Compound	Symmetry	Functional	Remark	Result
DyCoSi3	#107	r2SCAN meta-GGA	-	unit cell volume (Z = 2) 154.0 Å³; volume per atom 15.40 Å³
ZnS	#180	r2SCAN+rVV10	-	unit cell volume 105.2 Å³; number of formula units Z 3
Mg3Cd2HgTe6	#8	DFT (PBEsol)	-	volume of the conventional unit cell (24 atoms) 813.2 Å³; volume per atom 33.88 Å³
Pb3MoO6	#12	r2SCAN meta-GGA	-	unit-cell volume (20 atoms) 309.4 Å³; volume per atom 15.47 Å³
MgPd5Cd2	#139	DFT (PBEsol)	-	conventional cell volume (Z = 2) 251.4 Å³
Mg4In2Ga	#63	r2SCAN meta-GGA	-	volume of the conventional unit cell (28 atoms) 631.1 Å³
FeOsO4	#14	r2SCAN+U	-	unit cell volume (Z = 2) 128.0 Å³
NiSi2	#225	r2SCAN meta-GGA	-	unit-cell volume (Z = 4) 156.4 Å³
CsAuCl6	#148	PET-MAD-S 1.6 (machine-learned potential)	-	cell volume V (hexagonal axes, 24 atoms) 710.1 Å³; volume per atom 29.59 Å³
Ca2PdAuAs2	#187	r2SCAN meta-GGA	-	unit cell volume (Z = 1) 131.9 Å³
TiFe2Sn3Bi	#62	DFT (PBE)	-	conventional cell volume (28 atoms) 613.8 Å³
LaNbO4	#13	DFT (PBEsol)	-	cell volume V 162.1 Å³; number of atoms in the cell 12
Fe6PtNi	#123	EAM (force field)	doubtful: it relaxed to a cell whose proportions differ from the given one's by over 8%	conventional cell volume 92.24 Å³; number of atoms in the cell 8; volume per atom 11.53 Å³
IrCuAl2	Cmme	r2SCAN+SOC	-	unit-cell volume (Z = 4) 212.5 Å³
Sb	P4/mmm	SevenNet-0 (machine-learned potential)	-	unit cell volume 29.98 Å³; number of atoms in the cell 1
Co(C10H8N2)(C2O4)	#5	r2SCAN+rVV10	-	unit cell volume (Z = 2) 655.0 Å³
LiAgCuSe2	#12	SevenNet-0 (machine-learned potential)	-	cell volume 222.1 Å³; number of formula units Z 2
PtIr3GeSi3	Pm	PET-OMat-S (machine-learned potential)	-	unit cell volume 120.9 Å³; number of atoms in the cell 8; volume per atom 15.12 Å³
SnSi3O8	#10	r2SCAN meta-GGA	-	unit cell volume 105.7 Å³; number of atoms in the cell 12; volume per atom 8.806 Å³
MgZn2O3	#5	SevenNet-l3i5 (machine-learned potential)	-	unit-cell volume (24 atoms) 296.2 Å³
In5Ga2P5As2	#160	r2SCAN meta-GGA	-	cell volume V (hexagonal axes) 1046 Å³; number of formula units Z 3; volume per atom 24.91 Å³
AgSi2P3	#44	r2SCAN+rVV10	-	unit-cell volume 230.4 Å³; number of formula units Z 2; volume per atom 19.20 Å³
LaAgGaIn	#216	DFT (PBEsol)	-	cell volume 358.0 Å³; number of formula units Z 4; volume per atom 22.38 Å³
Mg3SnP2Se2	Pmc21	r2SCAN+rVV10	-	volume of the unit cell (Z = 4) 811.2 Å³; volume per atom 25.35 Å³